Simulation summary

HSE06 + SOC predicts that the Hg0.0625Zn0.75Cd0.1875S0.75Te0.25/Ge interface (substrate: GaAs(110)) has a valence band offset (Hg0.0625Zn0.75Cd0.1875S0.75Te0.25 relative to Ge) of -1.212 eV, a theoretical bandgap of Hg0.0625Zn0.75Cd0.1875S0.75Te0.25 of 1.871 eV and a theoretical bandgap of Ge of 0.711 eV.
HSE06 + SOC predicts that Al0.6875Ga0.3125Sb/MgS0.5625Te0.4375 on Al0.6875Ga0.3125Sb(110) has a valence band offset (Al0.6875Ga0.3125Sb relative to MgS0.5625Te0.4375) of 1.535 eV, a theoretical bandgap of Al0.6875Ga0.3125Sb of 1.365 eV and a theoretical bandgap of MgS0.5625Te0.4375 of 2.617 eV.
HSE06 + SOC predicts that the GaAs0.1875P0.625Sb0.1875/Al0.4375Ga0.5625P0.625Sb0.375 interface (substrate: GaAs(001)) has a valence band offset (GaAs0.1875P0.625Sb0.1875 relative to Al0.4375Ga0.5625P0.625Sb0.375) of -0.109 eV, a theoretical bandgap of GaAs0.1875P0.625Sb0.1875 of 1.591 eV and a theoretical bandgap of Al0.4375Ga0.5625P0.625Sb0.375 of 1.441 eV.
a dielectric-dependent hybrid + SOC predicts that the β-AlIn0.5Ga0.5O3/β-Al0.75In0.25GaO3 interface (substrate: β-AlIn0.5Ga0.5O3(010)) (remark: this method failed a lab check: barrier for holes) has a valence band offset (β-AlIn0.5Ga0.5O3 relative to β-Al0.75In0.25GaO3) of -0.109 eV.
HSE06 + SOC predicts that the GaN/In0.0625Al0.0625Ga0.875N interface (substrate: GaN(0001)) (remark: this method failed a lab check: barrier for holes) has a valence band offset (GaN relative to In0.0625Al0.0625Ga0.875N) of -0.053 eV.
a dielectric-dependent hybrid + SOC predicts that the K0.5Ag0.5NbO3/SrSn0.5Ti0.5O3 interface (substrate: KTa0.5Sb0.5O3(001)) has a valence band offset (K0.5Ag0.5NbO3 relative to SrSn0.5Ti0.5O3) of 0.707 eV, a theoretical bandgap of K0.5Ag0.5NbO3 of 2.71 eV and a theoretical bandgap of SrSn0.5Ti0.5O3 of 5.24 eV.
a dielectric-dependent hybrid + SOC gives the BaZr0.5Ge0.5O3/BaTiO3 interface (substrate: KTaO3(001)) a valence band offset (BaZr0.5Ge0.5O3 relative to BaTiO3) of -0.524 eV, a theoretical bandgap of BaZr0.5Ge0.5O3 of 6.147 eV and a theoretical bandgap of BaTiO3 of 3.197 eV.
a dielectric-dependent hybrid + SOC predicts that the SrTiO3/SrGeO3 interface (substrate: LSAT(001)) has a valence band offset (SrTiO3 relative to SrGeO3) of 0.110 eV, a theoretical bandgap of SrTiO3 of 3.53 eV and a theoretical bandgap of SrGeO3 of 2.34 eV.
HSE06 + SOC predicts that the Ge/ZnS0.1875Se0.8125 interface (substrate: Ge(110)) has a valence band offset (Ge relative to ZnS0.1875Se0.8125) of 1.618 eV, a theoretical bandgap of Ge of 0.716 eV and a theoretical bandgap of ZnS0.1875Se0.8125 of 2.360 eV.
a dielectric-dependent hybrid + SOC predicts that the β-Ga2O3/β-Al0.25Ga1.75O3 interface (substrate: β-Al0.25Ga1.75O3(−201)) (remark: this method failed a lab check: barrier for holes) has a valence band offset (β-Ga2O3 relative to β-Al0.25Ga1.75O3) of -0.004 eV.
HSE06 + SOC gives Al0.1875Ga0.8125N/Al0.4375Ga0.5625N on Al0.1875Ga0.8125N(10−10) (remark: this method failed a lab check: barrier for holes) a valence band offset (Al0.1875Ga0.8125N relative to Al0.4375Ga0.5625N) of 0.170 eV.
a dielectric-dependent hybrid + SOC gives the Sr0.5Pb0.5Hf0.25Ti0.75O3/CaHfO3 interface (substrate: CaHfO3(001)) a valence band offset (Sr0.5Pb0.5Hf0.25Ti0.75O3 relative to CaHfO3) of 1.365 eV, a theoretical bandgap of Sr0.5Pb0.5Hf0.25Ti0.75O3 of 2.668 eV and a theoretical bandgap of CaHfO3 of 6.698 eV.